DFT results

rhombohedral Sc4CoNi2Au in #166 by DFT (r2SCAN) → E above hull 31 meV/atom, cohesion energy 4.70 eV per atom, DOS(EF) 0.52 per eV per atom, unrenormalised electronic heat capacity coefficient 9.84 mJ/(mol K²), volumetric mass density 6.87 g/cm^3, formation energy E_f calculated with spin–orbit coupling (SOC) -0.515 eV per atom
Ba2Pd3Cu in R-3m by DFT (r2SCAN) → E above hull 52 meV/atom, cohesion energy 3.85 eV per atom, DOS(EF) 0.50 per eV per atom, unrenormalised electronic heat capacity coefficient 7.08 mJ/(mol K²), volumetric mass density 8.59 g/cm^3
orthorhombic CaAgIn in #44 by DFT (r2SCAN) → E above hull 0.0 meV/atom, cohesion energy 2.91 eV per atom, DOS(EF) 0.48 per eV per atom, unrenormalised electronic heat capacity coefficient 3.42 mJ/(mol K²), volumetric mass density 5.83 g/cm^3
cubic SrPdCu4 in #216 by DFT (r2SCAN) → E above hull 120 meV/atom, cohesion energy 3.66 eV per atom, DOS(EF) 0.23 per eV per atom, unrenormalised electronic heat capacity coefficient 3.30 mJ/(mol K²), volumetric mass density 8.07 g/cm^3
Mg2Pt9Au in P4/mmm by DFT (r2SCAN) → E above hull 25 meV/atom, cohesion energy 5.24 eV per atom, DOS(EF) 0.86 per eV per atom, unrenormalised electronic heat capacity coefficient 24.2 mJ/(mol K²), volumetric mass density 18.02 g/cm^3, formation energy E_f calculated with spin–orbit coupling (SOC) -0.388 eV per atom
monoclinic Ba8IrPt2Ag in #10 by DFT (r2SCAN) → E above hull 21 meV/atom, cohesion energy 3.60 eV per atom, DOS(EF) 0.34 per eV per atom, unrenormalised electronic heat capacity coefficient 9.7 mJ/(mol K²), volumetric mass density 5.54 g/cm^3, formation energy E_f calculated with spin–orbit coupling (SOC) -0.428 eV per atom
Ti2Mo4Ga3C3 in C2/c by DFT (r2SCAN) → E above hull 53 meV/atom, cohesion energy 5.69 eV per atom, DOS(EF) 0.44 per eV per atom, unrenormalised electronic heat capacity coefficient 12.5 mJ/(mol K²), volumetric mass density 7.56 g/cm^3
orthorhombic La2CuMnS5 in #36 by DFT (r2SCAN) → E above hull 43 meV/atom, cohesion energy 4.99 eV per atom, DOS(EF) 0.35 per eV per atom, unrenormalised electronic heat capacity coefficient 7.38 mJ/(mol K²), volumetric mass density 4.93 g/cm^3
tetragonal Ti2Ga5 in #127 by DFT (r2SCAN) → E above hull 22 meV/atom, cohesion energy 3.78 eV per atom, DOS(EF) 0.43 per eV per atom, unrenormalised electronic heat capacity coefficient 7.07 mJ/(mol K²), volumetric mass density 6.41 g/cm^3
V2W5 in C2/m by DFT (r2SCAN) → E above hull 3 meV/atom, cohesion energy 7.12 eV per atom, DOS(EF) 0.42 per eV per atom, unrenormalised electronic heat capacity coefficient 6.93 mJ/(mol K²), volumetric mass density 16.05 g/cm^3, formation energy E_f calculated with spin–orbit coupling (SOC) -0.079 eV per atom
hexagonal Cu3Zn in #194 by DFT (r2SCAN) → E above hull 0.0 meV/atom, cohesion energy 3.36 eV per atom, DOS(EF) 0.25 per eV per atom, unrenormalised electronic heat capacity coefficient 2.36 mJ/(mol K²), volumetric mass density 8.94 g/cm^3
tetragonal WFeIr6 in #123 by DFT (r2SCAN) → E above hull 0.0 meV/atom, cohesion energy 7.19 eV per atom, DOS(EF) 0.58 per eV per atom, unrenormalised electronic heat capacity coefficient 10.96 mJ/(mol K²), volumetric mass density 20.41 g/cm^3, formation energy E_f calculated with spin–orbit coupling (SOC) -0.261 eV per atom
orthorhombic Pd8Ge2As in #71 by DFT (r2SCAN) → E above hull 69 meV/atom, cohesion energy 4.32 eV per atom, DOS(EF) 0.33 per eV per atom, unrenormalised electronic heat capacity coefficient 8.5 mJ/(mol K²), volumetric mass density 10.62 g/cm^3
monoclinic La2CuSn in #11 by DFT (r2SCAN) → E above hull 86 meV/atom, cohesion energy 4.29 eV per atom, DOS(EF) 0.58 per eV per atom, unrenormalised electronic heat capacity coefficient 5.48 mJ/(mol K²), volumetric mass density 6.54 g/cm^3, formation energy E_f calculated with spin–orbit coupling (SOC) -0.539 eV per atom
Zr5Pb3Te in P63/mcm by DFT (r2SCAN) → E above hull 35 meV/atom, cohesion energy 4.85 eV per atom, DOS(EF) 0.29 per eV per atom, unrenormalised electronic heat capacity coefficient 6.21 mJ/(mol K²), volumetric mass density 9.55 g/cm^3, formation energy E_f calculated with spin–orbit coupling (SOC) -0.503 eV per atom
Na2CrZr2S6 in C2/m by DFT (r2SCAN) → E above hull 22 meV/atom, cohesion energy 4.74 eV per atom, DOS(EF) 0.30 per eV per atom, unrenormalised electronic heat capacity coefficient 7.8 mJ/(mol K²), volumetric mass density 3.41 g/cm^3
cubic Ta6MnGa in #200 by DFT (r2SCAN) → E above hull 56 meV/atom, cohesion energy 6.82 eV per atom, DOS(EF) 0.64 per eV per atom, unrenormalised electronic heat capacity coefficient 12.16 mJ/(mol K²), volumetric mass density 14.74 g/cm^3, formation energy E_f calculated with spin–orbit coupling (SOC) -0.096 eV per atom
PaRu3Ga2 in P-3m1 by DFT (r2SCAN) → E above hull 19 meV/atom, cohesion energy 5.69 eV per atom, DOS(EF) 0.36 per eV per atom, unrenormalised electronic heat capacity coefficient 5.10 mJ/(mol K²), volumetric mass density 11.85 g/cm^3, formation energy E_f calculated with spin–orbit coupling (SOC) -0.554 eV per atom
Pt4Zn4Ga3 in Immm by DFT (r2SCAN) → E above hull 116 meV/atom, cohesion energy 3.84 eV per atom, DOS(EF) 0.37 per eV per atom, unrenormalised electronic heat capacity coefficient 9.7 mJ/(mol K²), volumetric mass density 12.15 g/cm^3, formation energy E_f calculated with spin–orbit coupling (SOC) -0.447 eV per atom
tetragonal Mg2AlSn in #139 by DFT (r2SCAN) → E above hull 170 meV/atom, cohesion energy 2.59 eV per atom, DOS(EF) 0.36 per eV per atom, unrenormalised electronic heat capacity coefficient 3.36 mJ/(mol K²), volumetric mass density 3.85 g/cm^3, formation energy E_f calculated with spin–orbit coupling (SOC) -0.024 eV per atom
cubic Ca12Bi4N3S in #229 by r2SCAN+rVV10 → E above hull 36 meV/atom, cohesion energy 4.01 eV per atom, DOS(EF) 0.15 per eV per atom, unrenormalised electronic heat capacity coefficient 7.2 mJ/(mol K²), volumetric mass density 4.70 g/cm^3, formation energy E_f calculated with spin–orbit coupling (SOC) -1.276 eV per atom
rhombohedral BaAg2In in #166 by DFT (r2SCAN) → E above hull 46 meV/atom, cohesion energy 2.86 eV per atom, DOS(EF) 0.50 per eV per atom, unrenormalised electronic heat capacity coefficient 4.68 mJ/(mol K²), volumetric mass density 6.72 g/cm^3
V6CoGa in Pm-3 by DFT (r2SCAN) → E above hull 37 meV/atom, cohesion energy 4.63 eV per atom, unrenormalised electronic heat capacity coefficient 22.40 mJ/(mol K²), volumetric mass density 7.03 g/cm^3
Y8IrPd2 in C2/m by DFT (r2SCAN) → E above hull 54 meV/atom, cohesion energy 4.90 eV per atom, DOS(EF) 0.88 per eV per atom, unrenormalised electronic heat capacity coefficient 22.8 mJ/(mol K²), volumetric mass density 6.43 g/cm^3, formation energy E_f calculated with spin–orbit coupling (SOC) -0.509 eV per atom